Simulation summary

When ordered Hf0.5Ti0.5Nb2 in P-1, triclinic is calculated with DFT-r2SCAN, the convex hull distance ΔE_hull is 65 meV atom⁻¹, the E_coh is 6.07 eV atom⁻¹, the electronic DOS g(EF) is 1.32 per eV per atom, the bare electronic specific heat coefficient γ is 9.33 mJ/(mol K²), the D_calc is 8.91 g/cm³ and the formation energy per atom including spin-orbit coupling is 0.058 eV atom⁻¹.
We ran DFT-r2SCAN on MgGaAl in P-6m2 and found that its convex hull distance ΔE_hull is 75 meV atom⁻¹, its E_coh is 2.76 eV atom⁻¹, its electronic DOS g(EF) is 0.32 per eV per atom, its bare electronic specific heat coefficient γ is 2.25 mJ/(mol K²) and its D_calc is 3.71 g/cm³.
When TiCo6As4 in P-6m2 is calculated with DFT-r2SCAN, the convex hull distance ΔE_hull is 124 meV atom⁻¹, the E_coh is 4.27 eV atom⁻¹, the electronic DOS g(EF) is 0.41 per eV per atom, the bare electronic specific heat coefficient γ is 10.6 mJ/(mol K²) and the D_calc is 8.40 g/cm³.
We ran DFT-r2SCAN on EuAu2 in Imma, orthorhombic and found that its convex hull distance ΔE_hull is 0.0 meV atom⁻¹, its E_coh is 3.83 eV atom⁻¹, its electronic DOS g(EF) is 0.42 per eV per atom, its bare electronic specific heat coefficient γ is 2.94 mJ/(mol K²), its D_calc is 12.83 g/cm³ and its formation energy per atom including spin-orbit coupling is -0.826 eV atom⁻¹.
We ran DFT-r2SCAN on K6InO4 in P63mc, hexagonal and found that its convex hull distance ΔE_hull is 63 meV atom⁻¹, its E_coh is 2.99 eV atom⁻¹, its electronic DOS g(EF) is 0.09 per eV per atom, its bare electronic specific heat coefficient γ is 2.2 mJ/(mol K²) and its D_calc is 2.93 g/cm³.
When TiTaW14 in Cmmm is calculated with DFT-r2SCAN, the convex hull distance ΔE_hull is 10 meV atom⁻¹, the E_coh is 7.82 eV atom⁻¹, the electronic DOS g(EF) is 0.34 per eV per atom, the bare electronic specific heat coefficient γ is 13.0 mJ/(mol K²), the D_calc is 18.21 g/cm³ and the formation energy per atom including spin-orbit coupling is -0.049 eV atom⁻¹.
When BaIr2GeAs in I4mm, tetragonal is calculated with DFT-r2SCAN, the convex hull distance ΔE_hull is 0.0 meV atom⁻¹, the E_coh is 5.35 eV atom⁻¹, the electronic DOS g(EF) is 0.40 per eV per atom, the bare electronic specific heat coefficient γ is 4.75 mJ/(mol K²), the D_calc is 10.23 g/cm³ and the formation energy per atom including spin-orbit coupling is -0.716 eV atom⁻¹.
We ran DFT-r2SCAN on GdHg in Pm-3m, cubic and found that its convex hull distance ΔE_hull is 0.0 meV atom⁻¹, its E_coh is 2.79 eV atom⁻¹, its electronic DOS g(EF) is 0.66 per eV per atom, its bare electronic specific heat coefficient γ is 3.14 mJ/(mol K²), its D_calc is 11.45 g/cm³ and its formation energy per atom including spin-orbit coupling is -0.609 eV atom⁻¹.